Simulation summary

When ZrRu3B (space group Pm-3m, #221) is calculated with SevenNet-l3i5 (machine-learned potential), the polycrystalline P-wave velocity is 5.817 km s⁻¹, the transverse sound velocity vt of the polycrystalline aggregate is 2.640 km s⁻¹ and the elastic-constant Debye temperature TD is 367.6 K.

We ran GGA-PBEsol on Zr4HfCrN6 (space group C2/m) and found that its polycrystalline P-wave velocity is 6.199 km s⁻¹, its transverse sound velocity vt of the polycrystalline aggregate is 3.519 km s⁻¹ and its elastic-constant Debye temperature TD is 501.6 K.

When ZrTiNb2N2 (space group Pm) is calculated with GGA-PBEsol, the polycrystalline P-wave velocity is 7.263 km s⁻¹, the transverse sound velocity vt of the polycrystalline aggregate is 4.053 km s⁻¹ and the elastic-constant Debye temperature TD is 565.3 K.

When TiTaMnPt (space group F-43m, #216) is calculated with HSE (remark: doubtful: the cell is unstable against strain in DFT), the polycrystalline P-wave velocity is 4.852 km s⁻¹, the transverse sound velocity vt of the polycrystalline aggregate is 2.181 km s⁻¹ and the elastic-constant Debye temperature TD is 296.9 K.

We ran PET-OMAD-S (machine-learned potential) on ullmannite-type IrSbSe (space group P213) and found that its polycrystalline P-wave velocity is 4.625 km s⁻¹, its transverse sound velocity vt of the polycrystalline aggregate is 2.636 km s⁻¹ and its elastic-constant Debye temperature TD is 323.0 K.

We ran PET-OMat-S (machine-learned potential) on HfPdGe (space group F-43m) and found that its polycrystalline P-wave velocity is 4.421 km s⁻¹, its transverse sound velocity vt of the polycrystalline aggregate is 2.284 km s⁻¹ and its elastic-constant Debye temperature TD is 283.9 K.

We ran MACE-MPA-0 (machine-learned potential) on LaAg7O12 (space group Im-3, #204) and found that its polycrystalline P-wave velocity is 4.916 km s⁻¹, its transverse sound velocity vt of the polycrystalline aggregate is 2.186 km s⁻¹ and its elastic-constant Debye temperature TD is 315.1 K.

We ran GGA-PBEsol on Pt3Ni4 (space group Immm, #71) and found that its polycrystalline P-wave velocity is 4.992 km s⁻¹, its transverse sound velocity vt of the polycrystalline aggregate is 2.581 km s⁻¹ and its elastic-constant Debye temperature TD is 370.4 K.

We ran GGA-PBEsol on MnOs2Al3 (space group Cmmm, #65) and found that its polycrystalline P-wave velocity is 5.637 km s⁻¹, its transverse sound velocity vt of the polycrystalline aggregate is 3.145 km s⁻¹ and its elastic-constant Debye temperature TD is 439.2 K.

We ran GGA-PBEsol on SrCaAgP (space group F-43m) and found that its polycrystalline P-wave velocity is 4.305 km s⁻¹, its transverse sound velocity vt of the polycrystalline aggregate is 2.450 km s⁻¹ and its elastic-constant Debye temperature TD is 280.9 K.

We ran GGA-PBEsol on LiHg2TlSeS3 (space group Cm, #8) and found that its polycrystalline P-wave velocity is 3.073 km s⁻¹, its transverse sound velocity vt of the polycrystalline aggregate is 1.461 km s⁻¹ and its elastic-constant Debye temperature TD is 167.0 K.

When Y6AlGaN2 (space group Fm-3m) is calculated with HISS, the polycrystalline P-wave velocity is 6.255 km s⁻¹, the transverse sound velocity vt of the polycrystalline aggregate is 3.875 km s⁻¹ and the elastic-constant Debye temperature TD is 458.7 K.

We ran PET-OMat-S (machine-learned potential) on MgZrCo4 (space group F-43m, #216) and found that its polycrystalline P-wave velocity is 5.293 km s⁻¹, its transverse sound velocity vt of the polycrystalline aggregate is 2.668 km s⁻¹ and its elastic-constant Debye temperature TD is 375.0 K.

When ScZrRuCu (space group F-43m, #216) is calculated with MACE-MPA-0 (machine-learned potential), the polycrystalline P-wave velocity is 5.155 km s⁻¹, the transverse sound velocity vt of the polycrystalline aggregate is 2.473 km s⁻¹ and the elastic-constant Debye temperature TD is 320.5 K.

When Ca2AgZn2 (space group Immm, #71) is calculated with GGA-PBEsol, the polycrystalline P-wave velocity is 4.037 km s⁻¹, the transverse sound velocity vt of the polycrystalline aggregate is 2.159 km s⁻¹ and the elastic-constant Debye temperature TD is 255.1 K.

We ran HSE on Ba4PoTe3 (space group Pm-3m) and found that its polycrystalline P-wave velocity is 3.129 km s⁻¹, its transverse sound velocity vt of the polycrystalline aggregate is 1.793 km s⁻¹ and its elastic-constant Debye temperature TD is 167.5 K.

When Cr7Ga3 (space group C2/m, #12) is calculated with GGA-PBEsol (remark: doubtful), the polycrystalline P-wave velocity is 5.809 km s⁻¹, the transverse sound velocity vt of the polycrystalline aggregate is 3.258 km s⁻¹ and the elastic-constant Debye temperature TD is 465.7 K.

When L12 Ni3Pt (space group Pm-3m, #221) is calculated with EAM (force field), the polycrystalline P-wave velocity is 4.757 km s⁻¹, the transverse sound velocity vt of the polycrystalline aggregate is 2.283 km s⁻¹ and the elastic-constant Debye temperature TD is 339.0 K.

We ran GGA-PBEsol on ordered In0.2Al0.8Sb0.8P0.2 (space group Cm, #8) and found that its polycrystalline P-wave velocity is 4.649 km s⁻¹, its transverse sound velocity vt of the polycrystalline aggregate is 2.581 km s⁻¹ and its elastic-constant Debye temperature TD is 281.7 K.